Simulation summary

AlSnS$_2$ in I4/mcm
functional: HSE06
cell volume V: 383.2 Å³
number of atoms in the cell: 16

ordered TiGe$_{0.5}$Si$_{1.5}$ in C222
functional: r²SCAN
conventional cell volume: 346.7 Å³
number of atoms in the cell: 24

SrCu2TiSe4 in Ama2
functional: PBE
cell volume V: 787.7 Å³
number of formula units Z: 4

Cd$_2$SSe in Cm
functional: PET-OMAD-S (machine-learned potential)
conventional cell volume: 422.3 Å³
number of formula units Z: 4

VMoN$_2$ in Amm2
functional: r²SCAN
unit cell volume: 148.8 Å³
number of formula units Z: 4

Cu$_2$Sb in Fm-3m
functional: PBEsol
conventional cell volume: 213.6 Å³
number of atoms in the cell: 12

rocksalt LaBi
functional: r²SCAN
unit cell volume (8 atoms): 295.7 Å³

Au$_2$CdPbS$_3$Te in Cm
functional: r²SCAN
unit cell volume: 434.9 Å³
number of formula units Z: 2

zabuyelite (Li$_2$CO$_3$) in C2/c
functional: MACE-MPA-0 (a learned potential that was trained on PBE), at its own relaxed structure and not DFT's
unit-cell volume: 243.8 Å³
number of atoms in the cell: 24
volume per atom: 10.16 Å³

CoIrPt8 in P4/m
functional: PBEsol
unit cell volume: 145.6 Å³
number of atoms in the cell: 10

Ta$_5$Mo$_4$Ni in P4/mmm
functional: EAM (force field)
unit cell volume: 162.6 Å³
number of formula units Z: 1

TbAuBi2 in P4/nmm
functional: r²SCAN
volume of the unit cell: 208.5 Å³
number of atoms in the cell: 8